Calculated properties

formula, symmetry, case, theory, remark, result
monoclinic Mg8Cu2Al4Si7, Pm, -, DFT (r2SCAN), -, Cu 3d partial density of states at the Fermi level per eV per Cu atom 0.072; Al 3p partial density of states at the Fermi level per eV per Al atom 0.15; Si 3p partial density of states at the Fermi level per eV per Si atom 0.33
Cmce P(010)/P21/c La2SiO5(010) stack, -, -, r2SCAN+rVV10 with HSE06 band edges, -, valence band discontinuity ΔEv (positive if higher in P) 2.85 eV; conduction band discontinuity ΔEc (positive if higher in P) -3.00 eV
trigonal ordered SnS1.25Te0.75, P3m1, -, PET-OMat-S (machine-learned potential), doubtful: it includes the strain energy of another functional's geometry, ΔHf -0.21 eV atom⁻¹
monoclinic SrPt(PO4)2, C2/m, -, hybrid DFT (HSE06), -, computed smallest direct gap 3.82 eV
Ca6STeSe4, C2/m, -, DFT-PBEsol, -, computed minimum direct band gap 2.408 eV
hexagonal SrNiO3, P63/mmc, +1.6% biaxial strain in the (11-20) plane, DFT (r2SCAN), doubtful, effective mass of electrons 1.42 m_e
triclinic SbOF3, P-1, H in an interstitial position, DD-RSH-CAM, -, trap level Et − Ev (+/-) 6.24 eV; trap depth Ec − Et (+/-) 2.27 eV
YMoN2, P4/mmm, -, DFT (r2SCAN), -, ΔHf -1.20 eV atom⁻¹
rhombohedral NdSI (neodymium sulfide iodide), R-3m, -, hybrid DFT (HSE06), 4f levels left out, computed smallest direct gap 3.59 eV; bandgap calculated with spin–orbit coupling (SOC) 3.17 eV; computed spin-orbit-corrected direct band-gap energy 3.48 eV
hexagonal NaZn4Sb3, P63/mmc, -, DFT (r2SCAN), -, interband contribution to ε2 at 0.5 eV 4.3; interband contribution to ε2 at 0.75 eV 1.4; interband contribution to ε2 at 1 eV 0.72; interband contribution to ε2 at 1.25 eV 2.4; interband contribution to ε2 at 1.5 eV 5.2; interband contribution to ε2 at 2 eV 5.8
tetragonal BeCdSi2P4, I-4, "(001)-oriented surface, top layer half a plane of CdSi, then 2 P, from the bulk band edges", hybrid DFT (HSE06), -, surface electron affinity (EA) 2.94 eV
cubic BaSrAuP, F-43m, -, HSE06 with spin–orbit coupling, -, Seebeck coefficient at zero doping and 600 K with 1/τ(E) ∝ DOS(E) -510 μV/K; Seebeck coefficient at zero doping and 900 K with 1/τ(E) ∝ DOS(E) -364 μV/K